DFT results

[r2SCAN+U+rVV10] monoclinic Cl8Ga2Mn (Pc, no. 7): spontaneous polarization P_s = 41.4 μC cm⁻², upper bound on the polarization switching barrier = 183 meV atom⁻¹, upper bound on the polar well depth = 183 meV atom⁻¹, upper limit on the intrinsic ferroelectric switching field E_sw = 68.6 MV/cm, excess energy of the non-polar reference phase over the polar crystal = 183 meV atom⁻¹
[r2SCAN] orthorhombic GeMg2N4Sn (Pmn21, no. 31): spontaneous polarization P_s = 120 μC cm⁻², upper bound on the polarization switching barrier = 152 meV atom⁻¹, upper bound on the polar well depth = 152 meV atom⁻¹, upper limit on the intrinsic ferroelectric switching field E_sw = 33.7 MV/cm, excess energy of the non-polar reference phase over the polar crystal = 152 meV atom⁻¹
[r2SCAN] orthorhombic Cu2O3Si (Cmc21, no. 36): spontaneous polarization P_s = 0.0 μC cm⁻², upper bound on the polarization switching barrier = 9.9 meV atom⁻¹, upper bound on the polar well depth = 9.9 meV atom⁻¹, excess energy of the non-polar reference phase over the polar crystal = 9.9 meV atom⁻¹
[r2SCAN+U] hexagonal Cl3KNi (P63cm, no. 185): spontaneous polarization P_s = 1.4 μC cm⁻², upper bound on the polarization switching barrier = 0.3 meV atom⁻¹, upper bound on the polar well depth = 0.3 meV atom⁻¹, excess energy of the non-polar reference phase over the polar crystal = 0.3 meV atom⁻¹
[r2SCAN] triclinic B14Ba4O31Pb2Zn4 (P1, no. 1): spontaneous polarization P_s = 4.9 μC cm⁻², upper bound on the polarization switching barrier = 6.1 meV atom⁻¹, upper bound on the polar well depth = 5.1 meV atom⁻¹, upper limit on the intrinsic ferroelectric switching field E_sw = 52.8 MV/cm, excess energy of the non-polar reference phase over the polar crystal = 5.1 meV atom⁻¹
[r2SCAN] hexagonal Ca5O13V3 (P63/m, no. 176): spontaneous polarization P_s = 0.0 μC cm⁻²